DFT results

Al2 Co4 Mn1 Sc1 [P4/mmm] (double counting: fixed, bands: r2scan, kelvin: 600) was studied in r2SCAN+DMFT at 600 K with a fixed double counting, paramagnetic, with an assumed rate for phonons (remark: sensitive to the assumed scattering), where its S(600 K) from paramagnetic DMFT equals -31 uV/K.